DFT (r2SCAN) gives Al2BiScO6 (#164) a volume of the conventional unit cell (10 atoms) of 115.2 Å³.

MACE-MPA-0 (machine-learned potential) gives Mn2YbSb2 (#164) (remark: not the ground state) a volume of the conventional unit cell (5 atoms) of 126.3 Å³.

DFT (PBE) predicts that Ti12BCSi4 (#189) has a volume of the conventional unit cell (Z = 1) of 260.3 Å³.

DFT (r2SCAN) gives Co4Fe3Ge (#123) a volume of the conventional unit cell of 92.52 Å³ and a number of formula units Z of 1.

GFN1-xTB (tight binding) predicts that CuPt-ordered GaInP2 has a volume of the conventional unit cell (hexagonal axes) of 289.4 Å³ and a number of formula units Z of 3.

LAK predicts that PdAl (R-3m) has a volume of the conventional unit cell (hexagonal axes) of 88.65 Å³, a number of atoms in the cell of 6 and a volume per atom of 14.78 Å³.

DFT (PBE) gives Pd2Pt4Ge3 (#38) a volume of the conventional unit cell (Z = 2) of 281.1 Å³.

MACE-MPA-0 (machine-learned potential) gives NiFe4 (#166) a volume of the conventional unit cell (hexagonal axes, 15 atoms) of 176.8 Å³ and a volume per atom of 11.79 Å³.

PET-OMat-S (machine-learned potential) predicts that GaAlAu2S4 (#82) has a volume of the conventional unit cell of 344.7 Å³, a number of formula units Z of 2 and a volume per atom of 21.54 Å³.

DFT (PBE) gives Ti3ZrSi4 (#6) a volume of the conventional unit cell of 125.4 Å³ and a number of atoms in the cell of 8.

DFT (r2SCAN) gives Al7Ga9O24 (#1) a volume of the conventional unit cell (40 atoms) of 387.6 Å³.

MACE-MPA-0 (machine-learned potential) gives IrTiGe (#189) a volume of the conventional unit cell of 138.3 Å³, a number of formula units Z of 3 and a volume per atom of 15.36 Å³.